Crystal  Symmetry  Method  Cell volume per atom [Å³ per atom]
ordered Hg$_{0.4}$Mg$_{0.6}$S$_{0.2}$Te$_{0.1}$Se$_{0.7}$  #6  r2SCAN  27.4